Simulation summary

S$_{4}$SnTl$_{2}$Zr (C2/c) | r2SCAN+rVV10 | formation energy -1.02 eV per atom
RhMo2Te4 (P-1) | r2SCAN+rVV10 | formation energy -0.28 eV per atom
I$_{3}$NbO (C2) | r2SCAN+rVV10 | formation energy -1.21 eV per atom
Al$_{4}$Ga$_{2}$La (Cmmm) | DFT (PBEsol) | formation energy -0.30 eV per atom
Sc2PtAl (P4/mmm) | r2SCAN meta-GGA | formation energy -0.91 eV per atom
C13H9N7O8S2Zn (C2/c) | r2SCAN+rVV10 | formation energy -0.24 eV per atom
monoclinic MnHCl$_4$ (C2/c) | r2SCAN+U+rVV10 | formation energy -0.96 eV per atom
CuHf$_{2}$Sb$_{3}$ (P-4m2) | HSE06 hybrid DFT | formation energy -0.45 eV per atom
AsBGaN (P-6m2) | MS-PBEl (remark: doubtful: it includes the strain energy of another functional's geometry) | formation energy 0.20 eV per atom
AlAsPTl (P3m1) | r2SCAN+rVV10+SOC (remark: doubtful: it includes the strain energy of another functional's geometry) | formation energy -0.21 eV per atom
Hf$_{2}$Rh$_{3}$Y (P4/mmm) | BEEF-vdW | formation energy -0.88 eV per atom
AgMg$_{5}$Pt$_{2}$ (Pbam) | r2SCAN meta-GGA | formation energy -0.53 eV per atom